- La₃AgGeS₇ (P6₃, no. 173), (101̄0) surface: DFT-r2SCAN (remark: on (10−10), next to La and S) energy barrier for H₂ dissociation from the molecularly adsorbed state (r²SCAN) 0.87 eV, energy barrier for dissociating gaseous H₂ on the surface (r²SCAN) 0.726 eV, r2SCAN energy of H₂ fragments coadsorbed on neighboring sites 0.64 eV, r²SCAN transition state energy for dissociative chemisorption of H₂ 0.73 eV
- La₃GaO₆ (Cmc2₁, no. 36), (110) surface: DFT-r2SCAN (remark: on (110), next to La and O) energy barrier for H₂ dissociation from the molecularly adsorbed state (r²SCAN) 0.36 eV, energy barrier for dissociating gaseous H₂ on the surface (r²SCAN) 0.24 eV, r2SCAN energy of H₂ fragments coadsorbed on neighboring sites -0.15 eV, r²SCAN transition state energy for dissociative chemisorption of H₂ 0.24 eV
- AgMg₂InTe₄ (I4̄2m, no. 121), (102) surface: DFT-r2SCAN (remark: on (102), nearest to In and Te) energy barrier for H₂ dissociation from the molecularly adsorbed state (r²SCAN) 1.34 eV, energy barrier for dissociating gaseous H₂ on the surface (r²SCAN) 1.248 eV, r2SCAN energy of H₂ fragments coadsorbed on neighboring sites 0.52 eV, r²SCAN transition state energy for dissociative chemisorption of H₂ 1.25 eV
- Sc5GeSe5 (C2/m), (010) surface: DFT-r2SCAN (remark: on (010), next to Ge and Sc) energy barrier for H₂ dissociation from the molecularly adsorbed state (r²SCAN) 0.94 eV, energy barrier for dissociating gaseous H₂ on the surface (r²SCAN) 0.742 eV, r2SCAN energy of H₂ fragments coadsorbed on neighboring sites 0.70 eV, r²SCAN transition state energy for dissociative chemisorption of H₂ 0.74 eV
- ordered Ta₀.₇₅Nb₀.₂₅C (Cmmm, no. 65), (201) surface: DFT-r2SCAN (remark: on (201), next to C and Ta) energy barrier for H₂ dissociation from the molecularly adsorbed state (r²SCAN) 0.66 eV, energy barrier for dissociating gaseous H₂ on the surface (r²SCAN) 0.55 eV, r2SCAN energy of H₂ fragments coadsorbed on neighboring sites 0.37 eV, r²SCAN transition state energy for dissociative chemisorption of H₂ 0.55 eV